Calculations on tetragonal Na$_2$BiNi$_2$V$_3$O$_{12}$ (space group I4$_1$/acd) with r²SCAN+U yield a cell volume (160 atoms) of 1906 Å³.
Calculations on tetragonal HfZr$_4$Cu (space group P4/mmm) with HSE06 hybrid DFT yield a cell volume (6 atoms) of 128.0 Å³.